DFT results

CuC4N10H10Br2 [No. 2] by r²SCAN+rVV10 -> TCW -1.0 K
RbCrOsO6 [P312] by DFT (r2SCAN) -> TCW -309 K
FeTiTaO6 [No. 102] by r²SCAN+U -> TCW -23 K
BaV10O15 [No. 64] by DFT (r2SCAN) -> TCW -248 K [measured: Curie-Weiss temperature = -1156 K (magnetic susceptibility)]
Ca3CoMnO6 [No. 15] by r²SCAN+U -> TCW -40 K
MnV5Cl12 [C2/m] by r²SCAN+U+rVV10 -> TCW -141 K
Co3In4 [No. 166] by DFT (r2SCAN) (remark: With all its spins parallel, the crystal lies 15 meV per spin above this order in r2SCAN, which is far more than in the model. So its spins don't follow the model, and none of these values can be relied on) -> TCW 203 K
Co3TeO6 [No. 146] by r²SCAN+U -> TCW -34 K
CoGaIO6 [P-31c] by DFT (r2SCAN) -> TCW -49 K
Mn2Ti3O8 [No. 12] by r²SCAN+U -> TCW -2.7 K
Y2MnO4(AsO4) [No. 119] by r²SCAN+U -> TCW -3.9 K
Co2(TeO3)Cl2 [P21/m] by r²SCAN+U+rVV10 -> TCW -57 K